DFT results

Crystal & Space group & Theory & Elastic stiffness constant C13 [GPa] & Elastic stiffness constant C33 [GPa] & Elastic stiffness constant C44 [GPa] & Isotropic Poisson ratio (VRH) \\
\hline
ScAuTe2 & R-3m & BEEF-vdW & 31.21 & 147.7 & 3.28 & 0.380 \\